Q: What does r²SCAN give for MgGa<sub>3</sub> [I4/mmm]?
A: The absorption cross section per particle volume (C<sub>abs</sub>/V) for a small sphere immersed in water, 400 to 700 nm is 3.4 μm²/μm³ and the absorption cross section per particle volume (C<sub>abs</sub>/V) for a small sphere immersed in water, 700 to 1350 nm is 1.2 μm²/μm³.

Task: estimate the r2SCAN+U result for CaFeF<sub>5</sub> [P2<sub>1</sub>/c].
Answer: RMS atomic displacement (F, a axis, 298 K) 0.135 Å, F rms displacement from equilibrium along b, ⟨u_b²⟩^(1/2), at 298 K 0.136 Å and rms thermal displacement of F atoms parallel to c at 298 K 0.133 Å

Task: estimate the r²SCAN result for Ta<sub>3</sub>NbGa<sub>2</sub>C<sub>2</sub> [P3m1].
Answer: Im ε<sub>inter</sub> at ħω = 3 eV 18 and Im ε<sub>inter</sub> at ħω = 5 eV 9.7

Task: estimate the r2SCAN shifted to the HSE06 gap result for Li<sub>2</sub>EuGeSe<sub>4</sub> [I-42m].
Answer: long-wavelength limit of the optical refractive index n<sub>∞</sub> 2.33, ion-clamped dielectric constant 5.45, index of refraction n for 589 nm light 2.50, birefringence in the long-wavelength limit 0.036, birefringence Δn at 589 nm 0.064 and absorption threshold for vertical transitions at α = 1 μm⁻¹ 1.90 eV